LiBa3Ru2O9 (Cmcm), (001) facet, terminated by BaO3 over Ru by r²SCAN => work function 4.44 eV
NiAuBi3 (C2/m) by r²SCAN => colour CIELAB (L*) 83, colour CIELAB (a*) 0.00, colour CIELAB (b*) 1, colour CIELAB (C*) 1
Ba2In5P5 (Pnma), (102) surface, ending in 2 In over 2 P by r2SCAN+rVV10 => tensile surface stress averaged over directions 0.4 N/m
BaSr2V2O8 (R-3m), (0001) facet, terminated by Sr over 3 O by r²SCAN => tensile surface stress averaged over directions 0.7 N/m
BaSr2CaO4 (Cmmm) by r²SCAN => computed smallest direct gap 3.298 eV
Bi3InS6 (Cmc2_1) by HSE06 with spin–orbit coupling => undoped Seebeck coefficient (a, 900 K) 209 μV/K, undoped Seebeck coefficient (b, 900 K) -466 μV/K, undoped Seebeck coefficient (c, 900 K) -354 μV/K
SrMg2Bi2 (P-3m1), Bi vacancy, in the growth that favours it most by r2SCAN+rVV10 with HSE06 band edges => formation energy with Fermi level at valence band top (charge +3) 2.02 eV, formation energy with Fermi level at valence band top (charge +2) 1.29 eV, formation energy with Fermi level at valence band top (charge +1) 1.19 eV, formation energy with Fermi level at valence band top (charge 0) 2.13 eV, formation energy with Fermi level at valence band top (charge -1) 3.52 eV
Zr10Ga3Sb3 (P-62m) by r²SCAN => formation energy -0.73 eV/atom
La3AcCu2O8 (P4mm) by r2SCAN shifted to the HSE06 gap => refractive index at 589 nm (across c) 2.73, refractive index at 589 nm (along c) 2.04
Ti2Au6Zn (C2/m) by r²SCAN => formation energy -0.35 eV/atom
Y8PdCu2 (C2/m) by r²SCAN => shear modulus 19.0 GPa, Young's modulus 51.0 GPa, Poisson ratio 0.34, density 5.43 g/cm³, hydrostatic bulk modulus 52.4 GPa, universal anisotropy index 2.4
Pd3TlH (Pm-3m) by r2SCAN with spin–orbit coupling (remark: The undoped crystal's own electrons and holes change the coefficient by 10 μV/K or more up to 10²¹ per cm³ at 300 K, up to 10²¹ at 600 K and up to 10²¹ at 900 K, and the second set's often at heavier doping and lower temperature too. Those values hang on the overlap, and on giving electrons and holes the same relaxation time. r2SCAN can close a real gap. HSE06 gives these bands no gap) => undoped Seebeck coefficient (300 K) 9 μV/K, undoped Seebeck coefficient (600 K) 17 μV/K, undoped Seebeck coefficient (900 K) 23 μV/K